Ca3Al2Cr3O12 in Ia-3d
functional: r2SCAN+U
bulk modulus: 148 GPa

film of MoC(10$\bar{1}$0) (P$\bar{6}$m2) on AlAs(110) (F$\bar{4}$3m)
functional: r2SCAN+rVV10
shortest interatomic distance across the interface: 1.96 Å
interface dipole Δ: 1.01 eV

monoclinic ScAuSrS$_{3}$ in P2$_{1}$/m, #11, at 300 kelvin
functional: r2SCAN
median free path ℓ of the phonons that carry heat: 10 nm
median group speed of heat-conducting phonon modes: 1.7 km s⁻¹
median lifetime of heat-carrying phonons: 6.2 ps

amorphous Ge21S79
functional: r2SCAN+D3
remark: a learned potential made the glass
energy of formation: -0.144 eV atom⁻¹

cubic RuCeBa$_{2}$O$_{6}$ in Fm$\bar{3}$m, #225
functional: PBEsol
ρ$_{calc}$: 6.941 g cm⁻³
average nearest-neighbor distance: 2.195 Å
cell length a: 8.366 Å
mean distance between the cerium site and the 6 closest atoms: 2.209 Å

monoclinic RhLaSr$_{2}$O$_{6}$ in P2$_{1}$/c, #14
functional: HSE06
calculated electronic band gap: 1.13 eV

monoclinic CoFCl in P2$_{1}$/m, #11, two-dimensional crystal, 1 layer thick
functional: rVV10
cleaving energy: 0.24 J m⁻²

monoclinic Sn$_{4}$AuCuPd$_{4}$ in C2/m, #12
functional: PBEsol
DOS within ~0.4 eV of E$_{F}$: 0.299 states/eV per atom
G$_{VRH}$: 30.15 GPa
polycrystalline Young's modulus (Hill): 83.37 GPa
maximum zone-centre vibrational frequency of the computational cell: 186.9 cm⁻¹
Pd$_{2}$AuSn$_{2}$–Pd$_{2}$CuSn$_{2}$ mixing energy (P$\bar{3}$m1 endmembers as reference): 3.310 meV per atom
ν (Hill average): 0.383

Sc6Ga2C in Fm-3m
functional: r2SCAN
imaginary part of the dielectric constant due to interband transitions at 3 eV: 15
imaginary part of the dielectric constant due to interband transitions at 5 eV: 11

Li2VOF4 in Cc
functional: r2SCAN+U
EFG V$_{zz}$ (V): 3.35 ×10²¹ V/m²
quadrupole asymmetry parameter for vanadium: 0.39
magnitude of the V quadrupole coupling constant: 4.21 MHz
max. NQR freq. (V): 0.889 MHz
EFG V$_{zz}$ (O): -1.32 ×10²¹ V/m²
quadrupole asymmetry parameter for oxygen: 0.98

Ta5C4SCl in P3m1
functional: PBEsol
ΔH$_{f}$: -0.83 eV atom⁻¹

monoclinic FeMnO$_{4}$ in P2/c, #13
functional: r2SCAN+U
elastic stiffness C44: 96.4 GPa
elastic stiffness C55: 100 GPa
elastic stiffness C66: 115 GPa
elastic stiffness C15: 15.7 GPa
elastic stiffness C25: 19.7 GPa
elastic stiffness C35: -19.9 GPa